## Ag5PaS5 (C2/m)
r2SCAN meta-GGA results
formation energy: -0.64 eV atom⁻¹

## rock-salt europium telluride (Fm-3m)
r²SCAN+rVV10 results
magnetization M: 3.50 μB per atom

## Ba3NiSb2O9 (P63/mmc), 600 K
r²SCAN+U results
frequency ω at which the normalized cumulative κ_L reaches 50%: 61 cm-1
frequency ω at which the normalized cumulative κ_L reaches 90%: 339 cm-1

## Sn2(BF4)F3 (Pnma), (101) surface, ending in 2 F over B, from the bulk band edges
HSE06 hybrid DFT results
E_vac − E_CBM: 2.20 eV

## alpha-quartz SiO2 (P3221), Ga on Si's site next to N on O's site
HSE06 hybrid DFT results
remark: the host may rearrange around Ga_Si–N_O(+3); Ga_Si–N_O(+3) may not be converged
metastable (3+/2+) defect level above the top of the valence band: 1.08 eV
metastable (3+/2+) defect level below the bottom of the conduction band: 6.70 eV

## T′-phase lanthanum cuprate
r2SCAN meta-GGA results
root-mean-square displacement of lanthanum along the c axis at 298 K: 0.066 Å
root-mean-square displacement of lanthanum perpendicular to the c axis at 298 K: 0.066 Å
root-mean-square displacement of copper along the c axis at 298 K: 0.079 Å
root-mean-square displacement of copper perpendicular to the c axis at 298 K: 0.066 Å
root-mean-square displacement of oxygen along the c axis at 298 K: 0.096 Å
root-mean-square displacement of oxygen perpendicular to the c axis at 298 K: 0.081 Å

## Tm3Ru2Ge3 (Cmcm)
r2SCAN meta-GGA results
Re(ε) at 633 nm: 3.3
ε_2 at 633 nm: 15

## ZrSn2O6 (P-31m)
r2SCAN meta-GGA results
distance to the convex hull: 99 meV atom⁻¹
cohesive energy: 5.64 eV atom⁻¹
mass density: 6.41 g/cm3
formation energy per atom including spin-orbit coupling: -2.389 eV atom⁻¹